DFT results

[r2SCAN+rVV10 and r2SCAN] InBr2 (Pnna, No. 52): frequency of the strongest IR mode = 221 cm-1, IIR of the strongest band = 55.2 km/mol, sum of IR intensities = 295 km/mol, highest polar longitudinal optical phonon frequency = 248 cm-1
[r²SCAN] Mg2ScNbO6 (R3, No. 146): frequency of the strongest IR mode = 407 cm-1, IIR of the strongest band = 1591 km/mol, sum of IR intensities = 11476 km/mol, highest polar longitudinal optical phonon frequency = 791 cm-1
[r2SCAN+U and HSE06] CaCoGe2O6 (C2/c, No. 15): frequency of the strongest IR mode = 763 cm-1, IIR of the strongest band = 1005 km/mol, sum of IR intensities = 5895 km/mol, highest polar longitudinal optical phonon frequency = 872 cm-1
[r²SCAN] DyTiO3Cl (C2/m, No. 12): frequency of the strongest IR mode = 353 cm-1, IIR of the strongest band = 1434 km/mol, sum of IR intensities = 6629 km/mol, highest polar longitudinal optical phonon frequency = 815 cm-1
[r²SCAN] NdOF (Pnma, No. 62): frequency of the strongest IR mode = 432 cm-1, IIR of the strongest band = 316 km/mol, sum of IR intensities = 1684 km/mol, highest polar longitudinal optical phonon frequency = 588 cm-1
[r2SCAN+U and HSE06] BaY2NiO5 (Immm, No. 71): frequency of the strongest IR mode = 338 cm-1, IIR of the strongest band = 1450 km/mol, sum of IR intensities = 6697 km/mol, highest polar longitudinal optical phonon frequency = 801 cm-1
[r2SCAN+U] Ni2Sc2O7 (Fd-3m, No. 227): frequency of the strongest IR mode = 672 cm-1, IIR of the strongest band = 3819 km/mol, sum of IR intensities = 8462 km/mol, highest polar longitudinal optical phonon frequency = 725 cm-1
[r2SCAN+rVV10 and r2SCAN] CsGaS3 (P2_1/c, No. 14): frequency of the strongest IR mode = 318 cm-1, IIR of the strongest band = 134 km/mol, sum of IR intensities = 727 km/mol, highest polar longitudinal optical phonon frequency = 490 cm-1